Calculations on F2 O1 Se1 Y2 (P4mm) with r²SCAN (remark: doubtful: the cell and its end members may not have kept one structure) yield a mixing enthalpy with respect to P4/nmm YOF and P4/nmm YSeF of 286.6 meV per atom.